Calculated properties

1. Nb3O10Ru2 (space group P42/mnm): r2SCANh volume of the unit cell 336.6 Å³, number of formula units Z 2